Crystal & Functional & Remark & Work function of the parted electrode [eV] & Unrelaxed work of separation [J/m²] \\
\hline
Al₃Sr/a-HfSiO₄ & r2SCAN meta-GGA & a learned potential made the glass & 2.600 & 1.767 \\
crystalline Nb₃W/a-HfSiO₄, with 2 O/nm² at the interface & r2SCAN meta-GGA & a learned potential made the glass & 3.782 & 2.173 \\
Rh₃Pd/a-Al₂O₃ & r2SCAN meta-GGA & a learned potential made the glass & 4.759 & 1.085 \\
AuCr/a-Al₂O₃ & r2SCAN meta-GGA & a learned potential made the glass & 4.47 & 1.06 \\
AlIr/a-HfO₂ & r2SCAN meta-GGA & a learned potential made the glass & 4.323 & 2.582 \\
Mo₃Si/a-ZrO₂ & r2SCAN meta-GGA & a learned potential made the glass & 4.053 & 2.452 \\
InNi/a-ZrO₂ & r2SCAN meta-GGA & a learned potential made the glass & 4.099 & 0.474 \\